Computed values

monoclinic W₄V₃NbZr₄ (P2/m, #10) by DFT-r2SCAN => average distance between Nb and its 6 nearest neighbours 2.707 Å, average distance between V and its 6 nearest neighbours 2.661 Å